AlBiO3 (No. 2) | r2SCAN meta-GGA | volume of the conventional unit cell 149.8 Å³ | number of formula units Z 2
NbMoAs2 (P-6m2) | DFT (PBEsol) | volume of the conventional unit cell 65.30 Å³ | number of atoms in the cell 4
BaBiClO2 (No. 63) | MACE-MPA-0 (machine-learned potential) | volume of the conventional unit cell (Z = 4) 470.9 Å³
Mg2SSe (R3m) | DFT-LDA | volume of the conventional unit cell (hexagonal axes) 289.4 Å³ | number of formula units Z 3
BaHMgSb (No. 156) | r2SCAN meta-GGA | volume of the conventional unit cell (4 atoms) 103.2 Å³ | volume per atom 25.81 Å³
MnNa2O2 (No. 71) | r2SCAN meta-GGA | volume of the conventional unit cell (10 atoms) 129.0 Å³ | volume per atom 12.90 Å³
MgOY (No. 64) | r2SCAN meta-GGA | volume of the conventional unit cell (Z = 8) 504.0 Å³
cubic disodium sulfide | N12 | volume of the conventional unit cell (12 atoms) 270.5 Å³
IrRhV2 (No. 65) | PET-MAD-S 1.6 (machine-learned potential) | volume of the conventional unit cell 216.6 Å³ | number of formula units Z 4
Ni5Fe4Te4 (I4/m) | r2SCAN meta-GGA | volume of the conventional unit cell (26 atoms) 446.9 Å³ | volume per atom 17.19 Å³
LaO2STi (No. 123) | DFT (PBE) | volume of the conventional unit cell (5 atoms) 76.75 Å³
BaAg2O2 (I41/amd) | r2SCAN meta-GGA | volume of the conventional unit cell 370.8 Å³ | number of formula units Z 4
CaCoO6Pt (No. 149) | HSE06 hybrid DFT | volume of the conventional unit cell 108.8 Å³ | number of formula units Z 1
In2S2Se (No. 109) | HSE06 hybrid DFT | volume of the conventional unit cell 634.6 Å³ | number of formula units Z 4 | volume per atom 31.73 Å³
Ge4SiSn3Zr8 (No. 8) | r2SCAN meta-GGA | volume of the conventional unit cell 647.8 Å³ | number of atoms in the cell 32
Cu9Mg2Pr (No. 194) | r2SCAN meta-GGA | volume of the conventional unit cell 350.4 Å³ | number of formula units Z 2
ferric oxychloride (No. 13) | rVV10 | volume of the conventional unit cell (Z = 2) 97.27 Å³
CGa2Re2Y (No. 123) | r2SCAN meta-GGA | volume of the conventional unit cell (6 atoms) 94.02 Å³ | volume per atom 15.67 Å³
ordered Al0.2Sc0.8N (No. 166) | PET-OMat-S (machine-learned potential) | volume of the conventional unit cell (hexagonal axes, 30 atoms) 327.5 Å³ | volume per atom 10.92 Å³
In2O8SnTe (No. 65) | r2SCAN meta-GGA | volume of the conventional unit cell (Z = 2) 297.4 Å³ | volume per atom 12.39 Å³
AlAu4Ca2GaMg2 (No. 21) | DFT (PBEsol) | volume of the conventional unit cell (20 atoms) 415.9 Å³
EuAl3CmO7 (Cmm2) | r2SCAN meta-GGA | volume of the conventional unit cell 633.6 Å³ | number of atoms in the cell 48 | volume per atom 13.20 Å³
C14 Ir2Mg | r2SCAN meta-GGA | volume of the conventional unit cell (12 atoms) 193.9 Å³
MgSSeZn (No. 24) | r2SCANh | volume of the conventional unit cell (16 atoms) 363.0 Å³ | volume per atom 22.69 Å³
Hf2IrSi2 (P4/mbm) | DFT (PBEsol) | volume of the conventional unit cell (10 atoms) 159.3 Å³
Be3Se5TeZn3 (No. 156) | r2SCAN meta-GGA | volume of the conventional unit cell (12 atoms) 250.3 Å³ | volume per atom 20.86 Å³
HfNb3O6 (No. 148) | LAK | volume of the conventional unit cell (hexagonal axes, 60 atoms) 874.2 Å³
CrF5OTa (No. 1) | r2SCAN+U | volume of the conventional unit cell 127.0 Å³ | number of atoms in the cell 8
NiRuSe4 (P21/c) | r2SCAN meta-GGA | volume of the conventional unit cell 216.5 Å³ | number of atoms in the cell 12
AlGaP2S8 (No. 16) | r2SCAN+D4 | volume of the conventional unit cell 306.4 Å³ | number of formula units Z 1 | volume per atom 25.53 Å³
S3SeW2 (No. 25) | r2SCAN+D3(BJ) | volume of the conventional unit cell 223.5 Å³ | number of formula units Z 2 | volume per atom 18.62 Å³
GeLi2MgSSe3 (No. 1) | HSE06 hybrid DFT | volume of the conventional unit cell 187.7 Å³ | number of atoms in the cell 8